crystal & symmetry & system & functional & result \\
\hline
Au₃Cr & No. 59 & - & r2SCAN + SOC & anisotropy constant K 0.70 MJ/m³; MAE 0.30 meV per magnetic atom \\
Ba2MgFe2B2P4O18 & P1 & - & r2SCAN+U & largest atomic magnetic moment 3.40 Bohr magnetons; saturation magnetization 0.00 T; min(E_non-FM) − EFM -6 meV per magnetic atom \\
WScN₃ & No. 161 & oxygen on the nitrogen site (ON), at the chemical potentials of the host's decomposition phases & r2SCAN with HSE06 band edges & formation energy with the Fermi level at midgap -0.44 eV \\
SrThCl6 & R-3 & +0.75% shear strain between [11-20] and [0001] & r2SCAN & lowest zone-centre optic mode frequency (negative when imaginary) 51.66 cm⁻¹; mean clamped-ion dielectric constant 2.764; static refractive index n(0) averaged over directions 1.662 \\
CoNi2PdN & P4/mmm & - & r2SCAN & 3d-projected electron count per Co site in the occupied bands 7.5; centre of gravity of the occupied Co 3d states with respect to the Fermi energy -2.87 eV; 3d-projected electron count per Ni site in the occupied bands 8.7; centre of gravity of the occupied Ni 3d states with respect to the Fermi energy -2.03 eV; 4d-projected electron count per Pd site in the occupied bands 9.4; centre of gravity of the occupied Pd 4d states with respect to the Fermi energy -2.79 eV \\
InCu₁₀Sr & No. 47 & - & r2SCAN & imaginary part of the interband dielectric function at 0.5 eV 81; imaginary part of the interband dielectric function at 0.75 eV 57; imaginary part of the interband dielectric function at 1 eV 43; imaginary part of the interband dielectric function at 1.25 eV 28; imaginary part of the interband dielectric function at 1.5 eV 20; imaginary part of the interband dielectric function at 2 eV 12 \\
tetragonal Ni₃P(100) on top of orthorhombic ScGe(010) & - & - & r2SCAN+rVV10 & work of separation (WoS) 3.00 J/m^2; shortest nearest-neighbour distance across the interface 2.30 Å; work function of Ni₃P minus that of ScGe 1.93 eV \\
V₄NbMo & No. 216 & - & r2SCAN & ρ(300 K) 15.8 micro-ohm cm \\
Ir₅Si₃ & No. 166 & - & r2SCAN with the coupling to phonons & γ (r2SCAN) 7.44 mJ/(mol K²) \\
Al₃Pt₁₂Fe & No. 123 & - & r2SCAN & Vzz(Fe) -0.77 ×10²¹ V/m²; quadrupole asymmetry parameter for iron 0.27 \\
tantalum diphosphide & No. 191 & - & MS1 & atomic volume 14.5 Å³ per atom \\
ZnSrI₄ & No. 62 & - & r2SCAN+rVV10 & atomic volume 42.2 Å³ per atom \\